cubic Laves phase YCo2 (space group Fd-3m, #227) / GGA-PBEsol / electrical resistivity at 300 K: 39 micro-ohm cm
hexagonal lithium magnesium hafnium boride (LiMgHfB6) (space group P-6m2, #187) / r²SCAN / electrical resistivity at 300 K: 16 micro-ohm cm
tetragonal tantalum niobium carbide (TaNb2C3) (space group P4/nmm, #129) / GGA-PBEsol / electrical resistivity at 300 K: 18 micro-ohm cm
hexagonal Ti5Ge3C (space group P63/mcm, #193) / r²SCAN / electrical resistivity at 300 K: 75 micro-ohm cm
tetragonal intermetallic PtNiAl2 (space group P4/mmm, #123) / r²SCAN / electrical resistivity at 300 K: 12 micro-ohm cm
AgZn2Al (space group Pmmn) / GGA-PBEsol / electrical resistivity at 300 K: 8 micro-ohm cm
tetragonal intermetallic PtAuAl4 (space group P4/mmm, #123) / r²SCAN / electrical resistivity at 300 K: 7 micro-ohm cm
orthorhombic titanium zirconium tungsten nitride (TiZrW2N4) (space group Amm2, #38) / r²SCAN (remark: doubtful) / electrical resistivity at 300 K: 41 micro-ohm cm
tetragonal calcium antimonide (Ca2Sb) (space group P4/nmm, #129), cell parameters taken from Y2Sb / GGA-PBEsol (remark: doubtful) / electrical resistivity at 300 K: 193 micro-ohm cm
cubic intermetallic IrPd3 (space group Pm-3m, #221) / r²SCAN / electrical resistivity at 300 K: 7 micro-ohm cm
orthorhombic vanadium gallium carbide (V3GaC) (space group Cmcm, #63) / r²SCAN / electrical resistivity at 300 K: 72 micro-ohm cm
TaNbMo2 (space group Pm) / r²SCAN / electrical resistivity at 300 K: 7 micro-ohm cm
Tm2NiSn6 (space group Cmmm) / r²SCAN / electrical resistivity at 300 K: 17 micro-ohm cm
orthorhombic diniobium carbide (Nb2C) (space group Pnnm, #58) / GGA-PBEsol / electrical resistivity at 300 K: 19 micro-ohm cm; vs expt.: Nb2C (hcp, P63/mmc): resistivity = 65 μΩ cm (298 K)
rhombohedral zirconium oxide (Zr3O) (space group R32, #155) / r²SCAN / electrical resistivity at 300 K: 100 micro-ohm cm
VCu2Zn (space group P4/mmm) / r²SCAN / electrical resistivity at 300 K: 16 micro-ohm cm